DFT results

Within DFT (r2SCAN), Zn$_{3}$MnS$_{4}$ in No. 31 is found to have an electrons per atom (filled shells, Zn 3d) of 10, a band centre from the valence band top (filled shells, Zn 3d) of -6.33 eV, an electrons per atom (filled shells, Mn 3d) of 5.3, a band centre from the valence band top (filled shells, Mn 3d) of -2.34 eV, an electrons per atom (filled shells, S 3p) of 5.2 and a band centre from the valence band top (filled shells, S 3p) of -2.69 eV. Rb2LiCuCl4 in Fddd was studied in r2SCAN+rVV10, where its volume equals 26 Å³ per atom. Ba$_{2}$In$_{2}$Sn$_{3}$ in No. 12 was studied in DFT (r2SCAN), where its computed band gap with spin-orbit coupling equals 0.00 eV. VI$_{2}$ in No. 166 was studied in r2SCAN+U+rVV10, where its largest spin moment within a sphere equals 2.69 μB. Within r2SCAN+rVV10, Rb$_{5}$Pb$_{3}$Br$_{12}$ in No. 189 is found to have an electrons per atom (filled shells, Rb 4p) of 6.0, a band centre from the Fermi level (filled shells, Rb 4p) of -9.35 eV, an electrons per atom (filled shells, Pb 6s) of 1.9, a band centre from the Fermi level (filled shells, Pb 6s) of -6.45 eV, an electrons per atom (filled shells, Pb 6p) of 1.4 and an electrons per atom (filled shells, Br 4p) of 5.5. WRu$_{3}$ in No. 187 was studied in PBEsol + SOC, where its superconducting gap equals 1.0 meV, its gap spread equals 27 %, its London penetration depth equals 38 nm, its coherence length equals 56 nm, its Sommerfeld coefficient with phonon enhancement equals 18 mJ/(K² mol of formula units) and its states of both spins at Fermi level equals 1.06 per eV per atom. Within r2SCAN+DMFT at 600 K with a fixed double counting, paramagnetic, L12 VCo$_{3}$ (double counting: fixed, bands: r2scan, kelvin: 600) is found to have a paramagnet's gap by DMFT of 0.0 eV, a mass enhancement by DMFT of 1.40, an electronic heat capacity coefficient γ by DMFT, per formula unit of 8.6 mJ/(mol K²), a lasting local moment by DMFT of 0.20 μB and a largest instantaneous local moment along one axis by DMFT of 1.81 μB. Within DD-RSH-CAM with spin-orbit coupling, rock-salt SrO is found to have a computed excess of the least direct gap over the band gap by DD-RSH-CAM of 0.07 eV. Within hybrid DFT (HSE06), Tl$_{2}$CrCl$_{6}$ in No. 225 is found to have a computed band gap of 0.0 eV. Within SOGGA, Ge$_{2}$Sn$_{5}$C in No. 25 is found to have a formation energy of 0.4 eV per atom. Within DFT (r2SCAN), V$_{20}$PtSi$_{4}$C$_{7}$ in No. 35 is found to have a formation energy of -0.5 eV per atom. Within r2SCAN with HSE06 band edges, a missing platinum atom in TlPt$_{2}$Se$_{3}$ in No. 164 (site 3e at 0.5 0 0) (remark: further charges may be stable) is found to have a zero phonon line (electron capture at charge 0) of 0.77 eV, a relaxation energy (electron capture at charge 0) of 0.48 eV, a mean phonon energy (electron capture at charge 0) of 15 meV and a classical barrier to nonradiative capture (electron capture at charge 0) of 0.05 eV.